Simulation summary

Calculations on a sheet of GaSe (two layers, parallel, Se over a deeper Se) with r²SCAN+D4 yield a binding energy of the two layers of 0.212 J/m².